Task: estimate the DFT-r2SCAN result for a neutral Te vacancy in orthorhombic BaZnTe2O7 (Ama2) (site 4b at 0.25 0.43 0.25, Te-rich).
Answer: unrelaxed formation energy 9.03 eV and change of net moment 2 μB

Task: estimate the DFT-r2SCAN result for rhombohedral Y3Co8Ni (R-3m).
Answer: net moment 0.93 μB per atom

Task: estimate the DFT-r2SCAN result for the (111) surface plane of cubic LuCu5 (F-43m) (3 Cu termination above Cu).
Answer: work function 4.31 eV

Task: estimate the DFT-r2SCAN result for monoclinic Rb2Sr2WO6 (C2/m).
Answer: mean electron mass 1.10 electron masses

Task: estimate the DFT-r2SCAN result for the (001) surface plane of monoclinic CaAl2O4 (P2_1/m) (Ca termination above 2 O, from the bulk band edges).
Answer: surface electron affinity -2.62 eV

Task: estimate the DFT-HSE06 result for a Cu antisite on the Tb site in cubic Tb3Cu3Sb4 (I-43d) (remark: further charges may be stable; 4f levels left out).
Answer: transition level above valence band (0/-1) 0.01 eV, transition level below conduction band (0/-1) 0.56 eV, transition level above valence band (-1/-2) 0.05 eV and transition level below conduction band (-1/-2) 0.52 eV

Q: What does r²SCAN+D3(BJ) give for rhombohedral MgSc2Se4 (R-3m)?
A: The lowest optical phonon at the zone centre (negative if imaginary) is 20.30 cm⁻¹.

Task: estimate the r²SCAN+rVV10 result for orthorhombic MoTe2.
Answer: nearest neighbours (Mo–Te) 2.70 Å

Task: estimate the DFT-PBEsol result for the (010) surface plane of monoclinic SrPt2SnAs (P2_1/m) (6.7 Å film).
Answer: surface energy 0.86 J/m²

Q: What does r²SCAN+rVV10 give for RbK2Tl3Br6 (C2/m)?
A: The energy above hull is 22 meV/atom, the cohesive energy is 3.00 eV/atom, the density is 4.77 g/cm³ and the formation energy with spin-orbit coupling is -1.401 eV/atom.

Task: estimate the DFT-r2SCAN result for the (01-12) surface plane of rhombohedral LaNi3 (R-3m) (3 Ni termination above La).
Answer: tensile surface stress averaged over directions 2.0 N/m

Task: estimate the r²SCAN+U result for Zn3FeInO6 (R3m).
Answer: nearest neighbours (Fe–O) 1.90 Å, nearest neighbours (Zn–O) 1.95 Å and nearest neighbours (In–O) 2.19 Å